At the SCAN level, cubic perovskite lanthanum orthoferrite shows a unit-cell volume (5 atoms) of 58.61 Å³. At the EAM (force field) level, Fe9Co2Pd (space group P4/mmm) shows a cell volume V (Z = 1) of 141.5 Å³ and a volume per atom of 11.79 Å³. According to r2SCAN, Ge$_{4}$Ni$_{3}$TiY$_{2}$ (space group P$\bar{4}$m2, no. 115) has a unit-cell volume (Z = 1) of 166.2 Å³. According to r2SCAN, MgAl2Te4 (space group I422) has a volume of the unit cell (Z = 2) of 425.9 Å³. According to rVV10, Ge$_{3}$S$_{4}$Sn (space group P3m1, no. 156) has a unit cell volume of 201.3 Å³ and a number of formula units Z of 1. At the HSE06 level, iron monoaluminide (space group Cmcm, no. 63) shows a unit cell volume of 108.9 Å³, a number of formula units Z of 4 and a volume per atom of 13.61 Å³. According to r2SCAN, Ag$_{2}$Al$_{2}$Ba (space group P4/nmm, no. 129) has a cell volume V (10 atoms) of 237.8 Å³. At the WC level, Ag$_{3}$Mo$_{5}$ (space group C2/m, no. 12) shows a unit cell volume (16 atoms) of 256.3 Å³. At the r2SCAN level, RuWCN (space group P3m1) shows a unit cell volume of 81.62 Å³, a number of atoms in the cell of 8 and a volume per atom of 10.20 Å³. At the PBEsol level, TbOF (space group P4/nmm) shows a conventional cell volume of 70.22 Å³ and a number of atoms in the cell of 6. According to PBE, Pb2HgSe3 (space group Immm) has a unit cell volume of 337.4 Å³, a number of atoms in the cell of 12 and a volume per atom of 28.12 Å³. At the r2SCAN+SOC level, HfNY (space group P$\bar{6}$m2, no. 187) shows a cell volume V of 105.2 Å³ and a number of formula units Z of 2. According to PBEsol, indium(I) bromide (space group Fm$\bar{3}$m, no. 225) has a volume of the unit cell (Z = 4) of 273.3 Å³. According to OFR2, AlOSc$_{2}$Ti (space group P4/mmm, no. 123) has a volume of the unit cell (5 atoms) of 77.72 Å³ and a volume per atom of 15.54 Å³. According to PBEsol, InZr$_{3}$ (space group Pm$\bar{3}$n, no. 223) has a unit cell volume (8 atoms) of 173.3 Å³. According to HSE06, FeGaHf$_{4}$ (space group P4/mcc, no. 124) has a unit-cell volume (Z = 2) of 233.2 Å³. According to r2SCAN, YBiI6 (space group P-31m) has a volume of the unit cell of 384.8 Å³ and a number of atoms in the cell of 8. According to LDA, CdGeN2 (space group R-3m) has a volume of the conventional unit cell (hexagonal axes, Z = 3) of 186.8 Å³. According to r2SCAN, potassium disilicate (space group C2/c, no. 15) has a unit cell volume (108 atoms) of 1724 Å³. According to MACE-MPA-0 (machine-learned potential), VPtNi (space group Pmmm) has a unit-cell volume of 79.11 Å³ and a number of atoms in the cell of 6. According to PET-MAD-S 1.6 (machine-learned potential), Al$_{6}$As$_{2}$InN$_{5}$ (space group Imm2, no. 44) has a cell volume (28 atoms) of 387.4 Å³. At the r2SCAN+rVV10 level, CoCu$_{2}$O$_{2}$Se$_{2}$Sr$_{2}$ (space group I4/mmm, no. 139) shows a cell volume of 293.8 Å³ and a number of atoms in the cell of 18. At the TPSS level, Al$_{3}$InO$_{6}$ (space group C2/m, no. 12) shows a conventional cell volume of 218.7 Å³, a number of atoms in the cell of 20 and a volume per atom of 10.93 Å³. At the PBEsol level, gallium(III) arsenide shows a unit cell volume of 184.3 Å³ and a number of formula units Z of 4.